Computed values

AuTe2Cl in Cmcm was studied in HSE06+SOC, where its undoped Seebeck coefficient with scattering by density of states (300 K) equals 74 μV/K, its undoped Seebeck coefficient with scattering by density of states (600 K) equals 78 μV/K and its undoped Seebeck coefficient with scattering by density of states (900 K) equals 71 μV/K.
Within r²SCAN+SOC, Ag$_{2}$CdGeTe$_{2}$Se$_{2}$ in Fmm2 (remark: The undoped crystal's own electrons and holes change the coefficient by 10 μV/K or more up to 10¹⁹ per cm³ at 300 K, up to 10²⁰ at 600 K and up to 10²⁰ at 900 K, and the second set's often at heavier doping and lower temperature too. Those values, of which some even have their sign reversed, hang on the gap, and on giving electrons and holes the same relaxation time. r2SCAN usually makes a gap too narrow. HSE06 gives these bands a gap of 0.41 eV) is found to have a undoped Seebeck coefficient with scattering by density of states (300 K) of -82 μV/K, a undoped Seebeck coefficient with scattering by density of states (600 K) of -46 μV/K and a undoped Seebeck coefficient with scattering by density of states (900 K) of -28 μV/K.
La$_{2}$Ru$_{3}$Ge$_{5}$ in Ibam was studied in r²SCAN+SOC (remark: The undoped crystal's own electrons and holes change the coefficient by 10 μV/K or more up to 10²¹ per cm³ at 300 K, up to 10²¹ at 600 K and up to 10²¹ at 900 K, and the second set's often at heavier doping and lower temperature too. Those values hang on the overlap, and on giving electrons and holes the same relaxation time. HSE06 gives these bands no gap), where its undoped Seebeck coefficient with scattering by density of states (300 K) equals -10 μV/K, its undoped Seebeck coefficient with scattering by density of states (600 K) equals -10 μV/K and its undoped Seebeck coefficient with scattering by density of states (900 K) equals -7 μV/K.
LaPt$_{2}$B in P6$_{2}$22 was studied in r²SCAN+SOC (remark: The undoped crystal's own electrons and holes change the coefficient by 10 μV/K or more up to 10²¹ per cm³ at 300 K, up to 10²¹ at 600 K and up to 10²¹ at 900 K, and the second set's often at heavier doping and lower temperature too. Those values, of which some even have their sign reversed, hang on the overlap, and on giving electrons and holes the same relaxation time. r2SCAN can close a real gap. HSE06 gives these bands no gap), where its undoped Seebeck coefficient with scattering by density of states (300 K) equals 4 μV/K, its undoped Seebeck coefficient with scattering by density of states (600 K) equals 4 μV/K and its undoped Seebeck coefficient with scattering by density of states (900 K) equals 4 μV/K.
HfGeTe in P4/nmm was studied in r²SCAN+SOC (remark: The undoped crystal's own electrons and holes change the coefficient by 10 μV/K or more up to 10²¹ per cm³ at 300 K, up to 10²¹ at 600 K and up to 10²¹ at 900 K, and the second set's often at heavier doping and lower temperature too. Those values, of which some even have their sign reversed, hang on the overlap, and on giving electrons and holes the same relaxation time. r2SCAN can close a real gap. HSE06 gives these bands no gap), where its undoped Seebeck coefficient with scattering by density of states (600 K) equals 10 μV/K and its undoped Seebeck coefficient with scattering by density of states (900 K) equals 17 μV/K.
TlLuS$_{2}$ in R$\bar{3}$m was studied in r²SCAN+SOC, where its undoped Seebeck coefficient with scattering by density of states (900 K) equals 674 μV/K.
Within HSE06+SOC, CaLaBiTe in R3m is found to have a undoped Seebeck coefficient with scattering by density of states (300 K) of 93 μV/K, a undoped Seebeck coefficient with scattering by density of states (600 K) of 24 μV/K and a undoped Seebeck coefficient with scattering by density of states (900 K) of -6 μV/K.
Within r²SCAN+SOC, CuHg$_{2}$GaTe$_{4}$ in I$\bar{4}$2m (remark: The undoped crystal's own electrons and holes change the coefficient by 10 μV/K or more up to 10¹⁹ per cm³ at 300 K, up to 10¹⁹ at 600 K and up to 10²⁰ at 900 K, and the second set's often at heavier doping and lower temperature too. Those values, of which some even have their sign reversed, hang on the gap, and on giving electrons and holes the same relaxation time. r2SCAN usually makes a gap too narrow) is found to have a undoped Seebeck coefficient with scattering by density of states (300 K) of -88 μV/K, a undoped Seebeck coefficient with scattering by density of states (600 K) of -57 μV/K and a undoped Seebeck coefficient with scattering by density of states (900 K) of -44 μV/K.
Within r²SCAN+SOC, Ca$_{5}$Te$_{4}$S in Immm is found to have a undoped Seebeck coefficient with scattering by density of states (900 K) of 201 μV/K.
Within r²SCAN+SOC, ZnGaAlTe$_{4}$ in I$\bar{4}$ is found to have a undoped Seebeck coefficient with scattering by density of states (600 K) of -692 μV/K and a undoped Seebeck coefficient with scattering by density of states (900 K) of -450 μV/K.
Within HSE06+SOC, WC-type tantalum nitride is found to have a undoped Seebeck coefficient with scattering by density of states (300 K) of 32 μV/K, a undoped Seebeck coefficient with scattering by density of states (600 K) of 23 μV/K and a undoped Seebeck coefficient with scattering by density of states (900 K) of 22 μV/K.
Within r²SCAN+SOC, Bi4Te5Se in C2/m (remark: The undoped crystal's own electrons and holes change the coefficient by 10 μV/K or more up to 10²¹ per cm³ at 300 K, up to 10²¹ at 600 K and up to 10²¹ at 900 K, and the second set's often at heavier doping and lower temperature too. Those values, of which some even have their sign reversed, hang on the overlap, and on giving electrons and holes the same relaxation time. r2SCAN can close a real gap. HSE06 gives these bands no gap) is found to have a undoped Seebeck coefficient with scattering by density of states (300 K) of -67 μV/K, a undoped Seebeck coefficient with scattering by density of states (600 K) of -79 μV/K and a undoped Seebeck coefficient with scattering by density of states (900 K) of -82 μV/K.
Within r²SCAN+SOC, YCuO$_{3}$ in Pbcm (remark: The undoped crystal's own electrons and holes change the coefficient by 10 μV/K or more up to 10¹⁸ per cm³ at 900 K, and the second set's often at heavier doping and lower temperature too. Those values hang on the gap, and on giving electrons and holes the same relaxation time. r2SCAN usually makes a gap too narrow) is found to have a undoped Seebeck coefficient with scattering by density of states (900 K) of 359 μV/K.
ZnP4 in P41212 was studied in r²SCAN+SOC (remark: The undoped crystal's own electrons and holes change the coefficient by 10 μV/K or more up to 10¹⁸ per cm³ at 900 K, and the second set's often at heavier doping and lower temperature too. Those values hang on the gap, and on giving electrons and holes the same relaxation time. r2SCAN usually makes a gap too narrow. HSE06 gives these bands a gap of 1.55 eV), where its undoped Seebeck coefficient with scattering by density of states (600 K) equals -196 μV/K and its undoped Seebeck coefficient with scattering by density of states (900 K) equals -156 μV/K.
Within r²SCAN+SOC, Ga$_{2}$AlSb$_{3}$ in I$\bar{4}$m2 (remark: The undoped crystal's own electrons and holes change the coefficient by 10 μV/K or more up to 10¹⁹ per cm³ at 900 K, and the second set's often at heavier doping and lower temperature too. Those values hang on the gap, and on giving electrons and holes the same relaxation time. r2SCAN usually makes a gap too narrow. HSE06 gives these bands a gap of 0.96 eV) is found to have a undoped Seebeck coefficient with scattering by density of states (600 K) of -431 μV/K and a undoped Seebeck coefficient with scattering by density of states (900 K) of -226 μV/K.
NaCl-type holmium nitride was studied in HSE06, where its undoped Seebeck coefficient with scattering by density of states (600 K) equals -575 μV/K and its undoped Seebeck coefficient with scattering by density of states (900 K) equals -410 μV/K.
Within HSE06+SOC, Ba$_{4}$AgSb$_{3}$O$_{12}$ in Im$\bar{3}$m is found to have a undoped Seebeck coefficient with scattering by density of states (900 K) of -698 μV/K.
half-Heusler TiPdSn in F-43m was studied in r²SCAN+SOC (remark: The undoped crystal's own electrons and holes change the coefficient by 10 μV/K or more up to 10¹⁹ per cm³ at 600 K and up to 10²⁰ at 900 K, and the second set's often at heavier doping and lower temperature too. Those values, of which some even have their sign reversed, hang on the gap, and on giving electrons and holes the same relaxation time. HSE06 gives these bands a gap of 0.71 eV), where its undoped Seebeck coefficient with scattering by density of states (300 K) equals -327 μV/K, its undoped Seebeck coefficient with scattering by density of states (600 K) equals -162 μV/K and its undoped Seebeck coefficient with scattering by density of states (900 K) equals -81 μV/K.
Within r²SCAN+SOC, CaAg$_{2}$GeSe$_{4}$ in I222 (remark: The undoped crystal's own electrons and holes change the coefficient by 10 μV/K or more up to 10¹⁸ per cm³ at 300 K, up to 10¹⁹ at 600 K and up to 10¹⁹ at 900 K, and the second set's often at heavier doping and lower temperature too. Those values hang on the gap, and on giving electrons and holes the same relaxation time. r2SCAN usually makes a gap too narrow. HSE06 gives these bands a gap of 0.63 eV) is found to have a undoped Seebeck coefficient with scattering by density of states (300 K) of 84 μV/K, a undoped Seebeck coefficient with scattering by density of states (600 K) of 72 μV/K and a undoped Seebeck coefficient with scattering by density of states (900 K) of 73 μV/K.
GST124 in Pbam was studied in r²SCAN+SOC (remark: The undoped crystal's own electrons and holes change the coefficient by 10 μV/K or more up to 10¹⁸ per cm³ at 300 K, up to 10²⁰ at 600 K and up to 10²⁰ at 900 K, and the second set's often at heavier doping and lower temperature too. Those values, of which some even have their sign reversed, hang on the gap, and on giving electrons and holes the same relaxation time. r2SCAN usually makes a gap too narrow. HSE06 gives these bands a gap of 0.38 eV), where its undoped Seebeck coefficient with scattering by density of states (300 K) equals -268 μV/K, its undoped Seebeck coefficient with scattering by density of states (600 K) equals -138 μV/K and its undoped Seebeck coefficient with scattering by density of states (900 K) equals -92 μV/K.
Within HSE06+SOC, ZnSnAsP in Cc is found to have a undoped Seebeck coefficient with scattering by density of states (600 K) of -953 μV/K and a undoped Seebeck coefficient with scattering by density of states (900 K) of -632 μV/K.
Within HSE06+SOC, Si$_{2}$Te$_{3}$S in Cm is found to have a undoped Seebeck coefficient with scattering by density of states (900 K) of -773 μV/K.
CsCl-type cesium auride was studied in r²SCAN+SOC, where its undoped Seebeck coefficient with scattering by density of states (900 K) equals 462 μV/K.
bismuth tungstate in P4$_{2}$/mnm was studied in r²SCAN+SOC, where its undoped Seebeck coefficient with scattering by density of states (900 K) equals -192 μV/K.
Within r²SCAN+SOC, La$_{4}$Ge$_{3}$ in I$\bar{4}$3d (remark: The undoped crystal's own electrons and holes change the coefficient by 10 μV/K or more up to 10¹⁹ per cm³ at 300 K, up to 10²⁰ at 600 K and up to 10²⁰ at 900 K, and the second set's often at heavier doping and lower temperature too. Those values, of which some even have their sign reversed, hang on the overlap, and on giving electrons and holes the same relaxation time. r2SCAN can close a real gap. HSE06 gives these bands no gap) is found to have a undoped Seebeck coefficient with scattering by density of states (300 K) of 52 μV/K, a undoped Seebeck coefficient with scattering by density of states (600 K) of 51 μV/K and a undoped Seebeck coefficient with scattering by density of states (900 K) of 40 μV/K.
Within HSE06+SOC, LaZnSbO in P4/nmm is found to have a undoped Seebeck coefficient with scattering by density of states (300 K) of -389 μV/K, a undoped Seebeck coefficient with scattering by density of states (600 K) of -268 μV/K and a undoped Seebeck coefficient with scattering by density of states (900 K) of -223 μV/K.
Within HSE06+SOC, lanthanum ditelluride in Pma2 is found to have a undoped Seebeck coefficient with scattering by density of states (300 K) of 53 μV/K, a undoped Seebeck coefficient with scattering by density of states (600 K) of 95 μV/K and a undoped Seebeck coefficient with scattering by density of states (900 K) of 106 μV/K.
Within HSE06+SOC, InGaN$_{2}$ in Pmc2$_{1}$ is found to have a undoped Seebeck coefficient with scattering by density of states (900 K) of -878 μV/K.
Within r²SCAN+SOC, IrBiAs in P2$_{1}$/c (remark: The undoped crystal's own electrons and holes change the coefficient by 10 μV/K or more up to 10¹⁸ per cm³ at 300 K, up to 10²⁰ at 600 K and up to 10²⁰ at 900 K, and the second set's often at heavier doping and lower temperature too. Those values hang on the gap, and on giving electrons and holes the same relaxation time. r2SCAN usually makes a gap too narrow. HSE06 gives these bands a gap of 0.35 eV) is found to have a undoped Seebeck coefficient with scattering by density of states (300 K) of 5 μV/K, a undoped Seebeck coefficient with scattering by density of states (600 K) of -58 μV/K and a undoped Seebeck coefficient with scattering by density of states (900 K) of -73 μV/K.
Within r²SCAN+SOC, Bi$_{2}$PdO$_{4}$ in P4/ncc (remark: The undoped crystal's own electrons and holes change the coefficient by 10 μV/K or more up to 10¹⁹ per cm³ at 300 K, up to 10²⁰ at 600 K and up to 10²⁰ at 900 K, and the second set's often at heavier doping and lower temperature too. Those values hang on the gap, and on giving electrons and holes the same relaxation time. r2SCAN usually makes a gap too narrow. HSE06 gives these bands a gap of 1.43 eV) is found to have a undoped Seebeck coefficient with scattering by density of states (300 K) of -334 μV/K, a undoped Seebeck coefficient with scattering by density of states (600 K) of -139 μV/K and a undoped Seebeck coefficient with scattering by density of states (900 K) of -63 μV/K.
Ge$_{5}$Si$_{11}$ in P1 was studied in r²SCAN+SOC (remark: The undoped crystal's own electrons and holes change the coefficient by 10 μV/K or more up to 10¹⁹ per cm³ at 900 K, and the second set's often at heavier doping and lower temperature too. Those values hang on the gap, and on giving electrons and holes the same relaxation time. r2SCAN usually makes a gap too narrow. HSE06 gives these bands a gap of 1.03 eV), where its undoped Seebeck coefficient with scattering by density of states (600 K) equals 129 μV/K and its undoped Seebeck coefficient with scattering by density of states (900 K) equals 101 μV/K.